bismuth oxyiodide (I4/mmm, tetragonal) / r2SCAN+rVV10 / volume of the conventional unit cell: 326.2 Å³ / number of atoms in the cell: 12 / volume per atom: 27.18 Å³
Co2TaB2 (P2_1/m, monoclinic) / r²SCAN / conventional cell volume: 95.80 Å³ / number of atoms in the cell: 10 / volume per atom: 9.580 Å³
Pt5Co2Fe (Amm2, orthorhombic) / PET-OMat-S (machine-learned potential) / unit cell volume (Z = 2): 227.2 Å³
Hg2ZnTe3 (Imm2) / Stillinger-Weber (force field) / unit cell volume: 381.8 Å³ / number of atoms in the cell: 12